Task: estimate the r2SCAN result for Be [P63/mmc].
Answer: phonon contribution to the c-axis resistivity at 300 K 3.935 micro-ohm cm and electron-phonon coupling parameter 0.165
When Be (P63/mmc) is measured, the resistivity is 3.57 μΩ cm (along c, 298 K) and the electron–phonon coupling constant is 0.24 (recommended thermodynamic lambda).